[r2SCAN+D4] TaNbTe4 (P-3m1): net moment per formula unit = 0.00 μB
[r²SCAN] La2CuScO6 (P21/c): net moment per formula unit = 0.00 μB
[vdW-DF-cx] rhombohedral N₃Y₄ (No. 166): net moment per formula unit = 0.00 μB
[r²SCAN] orthorhombic Co₄Ir₂MoW (No. 38) (remark: another spin order may be lower): net moment per formula unit = 3.38 μB
[r2SCAN+rVV10] orthorhombic La₂NiS₅Zn (No. 36): net moment per formula unit = 0.00 μB
[r2SCAN+U] tetragonal Cl₂FTi (No. 131) (remark: the magnetic order is undecided): net moment per formula unit = 1.0 μB
[r2SCAN+rVV10] hexagonal AgBaP (No. 187): net moment per formula unit = 0.00 μB
[r2SCAN+rVV10] Sr2PdZnSb2 (P-6m2): net moment per formula unit = 0.00 μB
[r2SCAN+rVV10] triclinic Au₂Cl₈Re (No. 2): net moment per formula unit = 1.36 μB
[r²SCAN] rhombohedral CsGaO₆Se₂ (No. 166): net moment per formula unit = 0.00 μB
[r²SCAN] monoclinic Co₃O₆Tl (No. 12): net moment per formula unit = 0.00 μB
[r²SCAN] monoclinic Ag₃AsMg₂O₆ (No. 12): net moment per formula unit = 0.00 μB
[r²SCAN] orthorhombic C₈KSc₂Ti₆ (No. 65): net moment per formula unit = 0.00 μB
[r²SCAN] rhombohedral FeNi (No. 166): net moment per formula unit = 3.42 μB
[r²SCAN] C15 Laves phase GdRu₂ (No. 227): net moment per formula unit = 5.51 μB
[r2SCAN+U] Sr2CoMnO6 (Fm-3m): net moment per formula unit = 7.08 μB